α-Al₂O₃ (space group R-3c, rhombohedral), Cl_O-Oᵢ associate
functional: PBE0
complex binding energy (Cl_O[+] + Oᵢ[+] → (Cl_O-Oᵢ)[2+], positive if bound): 0.06 eV
complex binding energy (Cl_O[+] + Oᵢ[0] → (Cl_O-Oᵢ)[+], positive if bound): 0.41 eV
complex binding energy (Cl_O[+] + Oᵢ[2−] → (Cl_O-Oᵢ)[−], positive if bound): 1.27 eV

monoclinic HfO₂, Nb_Hf-V_Hf associate
functional: r2SCAN
remark: Nb_Hf–v_Hf(-4) may not be converged; Nb_Hf–v_Hf can rearrange into a lower defect; v_Hf(-4) may not be converged
complex binding energy (Nb_Hf[0] + V_Hf[4−] → (Nb_Hf-V_Hf)[4−], positive if bound): 0.41 eV

c-In₂O₃, C_O-Ti_In associate
functional: r2SCAN
remark: the host may rearrange around C_O–Ti_In(+5); C_O–Ti_In(+5) may not be converged; the host may rearrange around C_O(+4)
complex binding energy (C_O[4+] + Ti_In[+] → (C_O-Ti_In)[5+], positive if bound): -0.79 eV

zinc-blende GeSi, B_Si-P_Ge associate, an ordered alloy
functional: HSE06
remark: B_Si–P_Ge(0) can rearrange into a lower defect; B_Si(-1) can rearrange into a lower defect
complex binding energy (B_Si[−] + P_Ge[+] → (B_Si-P_Ge)[0], positive if bound): 0.32 eV